DFT results

With SevenNet-l3i5+D3(BJ) (machine-learned potential), we obtain for Y2ScInO6 (space group R-3) a volume of the unit cell (hexagonal axes, Z = 3) of 408.9 Å³.

With PET-OMAD-S (machine-learned potential), we obtain for PbSe4Zn3 (space group No. 160) a volume of the unit cell (hexagonal axes, 24 atoms) of 611.6 Å³ and a volume per atom of 25.48 Å³.

Calculations on Li2MnO2 (space group No. 1) with r²SCAN+rVV10 yield a volume of the unit cell of 101.2 Å³ and a number of atoms in the cell of 10.

With r²SCAN, we obtain for AsO4Sc (space group No. 14) a volume of the unit cell (Z = 2) of 125.1 Å³.

Calculations on Hf2Te5 (space group No. 11) with r²SCAN+rVV10 yield a volume of the unit cell (70 atoms) of 2114 Å³.

With MACE-MPA-0 (machine-learned potential), we obtain for HfMoS5 (space group No. 107) a volume of the unit cell of 502.9 Å³, a number of formula units Z of 2 and a volume per atom of 35.92 Å³.

Calculations on Ge3S3Se2Sn3Te (space group No. 8) with PET-MAD-S 1.6 (machine-learned potential) yield a volume of the unit cell (24 atoms) of 621.9 Å³.

Calculations on AlNi2V (space group No. 225) with GGA-PBEsol yield a volume of the unit cell (Z = 4) of 188.4 Å³ and a volume per atom of 11.77 Å³.

With r²SCAN, we obtain for Al3CuLa2Pt4 (space group No. 115) a volume of the unit cell of 191.8 Å³ and a number of formula units Z of 1.

With r²SCAN, we obtain for Cl6Cs2LiTb (space group No. 225) a volume of the unit cell (40 atoms) of 1161 Å³.

With r²SCAN+rVV10, we obtain for Al4As11In8Sb (space group No. 6) a volume of the unit cell (24 atoms) of 639.1 Å³.

Calculations on Bi2S (space group No. 164) with r²SCAN+rVV10 yield a volume of the unit cell of 1083 Å³, a number of formula units Z of 12 and a volume per atom of 30.07 Å³.

With r²SCAN, we obtain for Li2N2Zr (space group No. 186) a volume of the unit cell of 103.9 Å³ and a number of atoms in the cell of 10.

With r²SCAN, we obtain for Cd2MgS3SeZn (space group No. 8) a volume of the unit cell of 383.7 Å³ and a number of atoms in the cell of 16.

Calculations on B4Li2O7 (space group No. 5) with r²SCAN yield a volume of the unit cell of 187.7 Å³ and a number of formula units Z of 2.

Calculations on Cd2Mg2S3Se (space group No. 8) with SevenNet-l3i5 (machine-learned potential) yield a volume of the unit cell of 410.0 Å³, a number of atoms in the cell of 16 and a volume per atom of 25.63 Å³.

With rev-vdW-DF2, we obtain for Pt2Se6Zr (space group No. 162) a volume of the unit cell of 215.9 Å³ and a number of atoms in the cell of 9.

With GGA-PBE, we obtain for Cl4EuMn (space group No. 63) a volume of the unit cell (Z = 4) of 752.4 Å³ and a volume per atom of 31.35 Å³.

Calculations on alpha-SnO (space group P4/nmm) with r²SCAN+rVV10 yield a volume of the unit cell (Z = 2) of 68.63 Å³.

Calculations on CO2-III (space group No. 64) with HSE06+D3 yield a volume of the unit cell of 185.0 Å³, a number of formula units Z of 4 and a volume per atom of 15.42 Å³.

With GGA-PBEsol, we obtain for Mo6Ta2Ti (space group No. 162) a volume of the unit cell (9 atoms) of 142.2 Å³.

Calculations on Hf3N6Ta2Zr (space group No. 5) with GGA-PBEsol yield a volume of the unit cell (24 atoms) of 267.1 Å³.

Calculations on As2MgSi (space group No. 33) with r²SCAN+D4 yield a volume of the unit cell (Z = 4) of 371.6 Å³.

Calculations on Hf3N4 (space group No. 227) with PET-OMat-S (machine-learned potential) yield a volume of the unit cell of 744.0 Å³, a number of formula units Z of 8 and a volume per atom of 13.29 Å³.

Calculations on La6RhSn2 (space group No. 189) with GGA-PBEsol yield a volume of the unit cell of 267.6 Å³, a number of atoms in the cell of 9 and a volume per atom of 29.73 Å³.

With GGA-PBE, we obtain for LiPSr (space group No. 189) a volume of the unit cell (Z = 3) of 204.9 Å³.

With r²SCAN, we obtain for Ca7MgTa32O88 (space group P312) a volume of the unit cell of 1642 Å³, a number of formula units Z of 1 and a volume per atom of 12.83 Å³.

Calculations on chalcopyrite-ordered AsGa2Sb with r²SCAN yield a volume of the unit cell (16 atoms) of 410.2 Å³ and a volume per atom of 25.64 Å³.

With r²SCAN+U, we obtain for Cs4RbTl3Ni8Cr12O48 (space group R3) a volume of the unit cell (hexagonal axes, Z = 3) of 3333 Å³.

With r²SCAN, we obtain for Al2IrSr2 (space group No. 12) a volume of the unit cell of 532.9 Å³ and a number of formula units Z of 4.

With r²SCAN+rVV10, we obtain for Ba5CoHf5O18Pr (space group No. 146) a volume of the unit cell (hexagonal axes) of 1288 Å³ and a number of atoms in the cell of 90.

With vdW-DF2, we obtain for BiGeRbS4 (space group No. 14) a volume of the unit cell of 853.4 Å³, a number of formula units Z of 4 and a volume per atom of 30.48 Å³.